Calculated properties

Ga2K2As2O7 (P-3m1)
functional: a learned potential, harmonic, at constant volume, on a structure that the potential relaxed and DFT didn't
harmonic heat capacity at 298 K by a learned potential: 252 J/(mol K)

BiCa2I (R-3m)
functional: a learned potential, harmonic, at constant volume, on a structure that the potential relaxed and DFT didn't
harmonic heat capacity at 298 K by a learned potential: 96.8 J/(mol K)

Gd8O5N4H2 (R3m)
functional: a learned potential, harmonic, at constant volume, on a structure that the potential relaxed and DFT didn't
harmonic heat capacity at 298 K by a learned potential: 367 J/(mol K)

MgGaSe2Br (P63mc)
functional: a learned potential, harmonic, at constant volume, on a structure that the potential relaxed and DFT didn't
harmonic heat capacity at 298 K by a learned potential: 117.0 J/(mol K)